Simulation summary

crystal & symmetry & system & method & result \\
\hline
TiW2Mn & P4/nmm & +1.2% biaxial strain in the (001) plane & PBEsol+DMFT & coefficient of the T-linear term in the electronic heat capacity 5.712 mJ/(mol K²) \\
TaMo$_{3}$CN & Imm2, #44 & - & PBEsol+DMFT & coefficient of the T-linear term in the electronic heat capacity 5.538 mJ/(mol K²) \\
Sn6AsTe3S2 & C2/m & - & r²SCAN+rVV10 & energy above hull (E$_{hull}$) 62 meV/atom; cohesive energy E$_{c}$ 3.40 eV per atom; electronic density of states at the Fermi level N(E$_{F}$) 0.30 per eV per atom; unrenormalized Sommerfeld coefficient γ$_{0}$ 8.4 mJ/(mol K²); density 6.23 g/cm³; formation enthalpy with spin-orbit coupling -0.258 eV per atom \\
BaMgInSn$_{2}$ & I-4m2, #119 & - & r²SCAN & energy above hull (E$_{hull}$) 21 meV/atom; cohesive energy E$_{c}$ 3.04 eV per atom; electronic density of states at the Fermi level N(E$_{F}$) 0.37 per eV per atom; unrenormalized Sommerfeld coefficient γ$_{0}$ 4.35 mJ/(mol K²); density 5.62 g/cm³; formation enthalpy with spin-orbit coupling -0.505 eV per atom \\